Simulation summary

Crystal, Space group, System, Theory, Remark, Maximum zone-center phonon frequency (no LO-TO splitting) [cm⁻¹]
Na2Zn(PO4)(OH), P21/c, -, r2SCAN, without LO-TO splitting, 3433
Ir2Cd3, "P-3m1, #164", on the lattice of Ir2In3, r2SCAN, without LO-TO splitting, 217
SrZnO2, R-3m, -, vdW-DF2, without LO-TO splitting, 684
Sc3FeO, "Pm-3m, #221", -, r2SCAN, without LO-TO splitting, 453